Computed values

[PBEsol] W2CrSi2C5 (P3m1): volume of the unit cell (Z = 1) = 112.9 Å³